## orthorhombic Bi2ZrF11 (Ibam)
r²SCAN results
density of states at the Fermi energy: 0.23 per eV per atom

## trigonal Ba2SrTiSn2O9 (P-3m1)
HSE results
remark: doubtful: the cell and its end members may not have kept one structure
mixing energy relative to Ba3TiSn2O9 and Sr3TiSn2O9 in the P-3m1 structure: 3.144 meV atom⁻¹

## NaSr3RhO6 (R-3c)
r²SCAN results
C11: 176 GPa
C12: 80.9 GPa
C13: 58.0 GPa
C33: 184 GPa
C44: 51.7 GPa
C14: -3.4 GPa

## triclinic ZnIn3AsTe4 (P1)
r2SCAN+rVV10 results
formation energy: -0.45 eV atom⁻¹

## cubic Hf2MoCo (Fm-3m)
r2SCAN + SOC results
orbital magnetic moment of cobalt with spins along [1 1 −1]: 0.049 Bohr magnetons
orbital magnetic moment of cobalt with spins along [1 −1 0]: 0.053 Bohr magnetons

## NiFe4Te4 (I4/m)
r²SCAN results
calculated density: 7.34 g/cm³
formation energy with respect to competing phases: 44 meV atom⁻¹
cohesive energy (E_coh): 3.70 eV atom⁻¹
DOS at the Fermi level: 0.43 per eV per atom

## rhombohedral InBiSe2 (R3m)
PBE0 results
volume: 30.3 A^3/atom

## monoclinic ordered Ga0.125Al0.875N (Cm), aluminum self-interstitial (Al_i), growth conditions giving the lowest defect formation energy
r2SCAN with HSE06 band edges results
charge-state -3 formation energy (E_F at the VB maximum): 26.50 eV

## Sr3PtGa3Ge2 (P-62m)
r²SCAN results
Ge 4s orbital occupancy per atom: 1.6
normalized first moment of the occupied Ge 4s projected density of states about E_F: -7.83 eV
Ge 4p orbital occupancy per atom: 3.5
normalized first moment of the occupied Ge 4p projected density of states about E_F: -1.56 eV

## triclinic Mo3Te5 (P-1)
r2SCAN+rVV10 results
formation energy: -0.27 eV atom⁻¹

## 3R-MoSeS (R3m), selenium-on-molybdenum antisite defect (SeMo)
r2SCAN+rVV10 with HSE06 band edges results
(-1/0) acceptor level above the valence band: 0.59 eV
(-1/0) acceptor level below the conduction band: 0.78 eV
(-2/-1) double acceptor level above the valence band: 1.10 eV
(-2/-1) double acceptor level below the conduction band: 0.27 eV

## cubic La21Mn8Sn7C12 (Fm-3m)
r²SCAN results
R at λ = 450 nm: 40 %
R at λ = 550 nm: 41 %
R at λ = 633 nm: 46 %
R at λ = 650 nm: 46 %

## orthorhombic SrSn (Cmcm)
r²SCAN results
Sn 5s orbital occupancy per atom: 1.6
normalized first moment of the occupied Sn 5s projected density of states about E_F: -7.29 eV
Sn 5p orbital occupancy per atom: 3.6
normalized first moment of the occupied Sn 5p projected density of states about E_F: -2.01 eV

## A15 V3Sb(110), top layer half a plane of Sb, then V
r²SCAN results
work function Φ: 4.43 eV

## rhodium (100)/1L α-In2Se3 (tetrahedral indium down)
r2SCAN+rVV10 with HSE06 band edges results
remark: the sheet didn't stay whole; this method failed a lab check: a barrier's change between two contacts, against spectra
Schottky barrier height for electrons: 0.074 eV
Schottky barrier height for holes: 1.464 eV

## BaSr3Ni (Pm-3m)
r²SCAN results
Ba 5d partial density of states at the Fermi level per eV per Ba atom: 0.88
Sr 4d partial density of states at the Fermi level per eV per Sr atom: 0.52
Ni 3d partial density of states at the Fermi level per eV per Ni atom: 0.25